With DFT-r2SCAN, we obtain for BaAl2Si2 (I4/mmm) an ωp of 2.9 eV, a root-mean-square Fermi velocity of 0.64 ×10⁶ m/s, a logarithmic average phonon frequency ω_log of 17 meV, an Allen–Dynes root-mean-square phonon frequency ω2 of 26 meV, a λ⟨ω²⟩ of 170 meV² and an energy below which phonons contribute 50% of the EPC constant λ of 21 meV.
Calculations on Ni5Al3(110) surface (Cmmm) (nonmagnetic calculation) with DFT-r2SCAN yield a surface energy of 2.3 J/m^2.
With DFT-r2SCAN, we obtain for SrMgAu2 (R-3m) a plasma energy ħω_p of 5.58 eV, an rms electron group velocity at EF of 8.39 ×10⁵ m/s, a λ × ρ0 of 14.1 ×10⁻¹⁶ Ω m², a smallest intraband plasma frequency of 3.86 eV, a maximum plasma energy ħω_p of 6.26 eV and a product of bulk resistivity and mean free path (ρ0λ) along the optimal axis of 11.6 ×10⁻¹⁶ Ω m².
Calculations on Na2UPuBr8 (P2/m) with DFT-HSE06 yield a theoretical electronic band gap of 1.7 eV.
Calculations on Pt2SnBi (Pmmn) with DFT-r2SCAN yield a Vzz(Sn) of 6.73 ×10²¹ V/m², a ηQ(Sn) of 0.11, a Vzz(Bi) of -6.08 ×10²¹ V/m², a ηQ(Bi) of 0.91, an unsigned quadrupole coupling constant (QCC) of Bi of 62.1 MHz and a highest pure quadrupole resonance frequency of bismuth of 9.62 MHz.
Calculations on C28H34Cl4Cu2N4O2 (P1) with r2SCAN+rVV10 yield a C 2p PDOS per atom integrated over occupied states of 2.8, a mean energy of the filled carbon 2p states measured from the valence band edge of -5.18 eV, an O 2p PDOS per atom integrated over occupied states of 5.0, a mean energy of the filled oxygen 2p states measured from the valence band edge of -4.50 eV, a Cl 3p PDOS per atom integrated over occupied states of 5.6 and a mean energy of the filled chlorine 3p states measured from the valence band edge of -1.72 eV.
Calculations on Mg2TaN3 (C2/m) with DFT-HSE06 yield a theoretical electronic band gap of 2.1 eV.
Calculations on Sc3MgRh2 (P4/mmm) with DFT-r2SCAN yield a Sc 3d PDOS per atom integrated over occupied states of 1.8, an occupied Sc 3d band centre relative to EF of -2.26 eV, a Rh 4d PDOS per atom integrated over occupied states of 8.4 and an occupied Rh 4d band centre relative to EF of -3.04 eV.
With DFT-r2SCAN, we obtain for Ti3FeCo2 (P4/mmm) a G-modulus of 88.3 GPa, an elastic modulus of 221 GPa, a Poisson's ratio of 0.25, a crystal density of 6.60 g/cm³, a bulk modulus −V(∂P/∂V) of 149 GPa and a universal anisotropic index of 0.02.
With DFT-r2SCAN, we obtain for Sr6Ag5 (Immm) an orbital-resolved DOS at EF for Sr 4d (eV⁻¹ per Sr atom) of 1.06 and an orbital-resolved DOS at EF for Ag 4d (eV⁻¹ per Ag atom) of 0.032.
With DFT-r2SCAN, we obtain for MgBeSi (F-43m) a bulk modulus K of 81 GPa.
Calculations on Gd2YMg3RhIr2 (Amm2) with DFT-r2SCAN yield a Vzz(Gd) of 6.57 ×10²¹ V/m², a ηQ(Gd) of 0.64, an unsigned quadrupole coupling constant (QCC) of Gd of 202 MHz, a highest pure quadrupole resonance frequency of gadolinium of 108 MHz, a Vzz(Y) of 3.56 ×10²¹ V/m² and a ηQ(Y) of 0.60.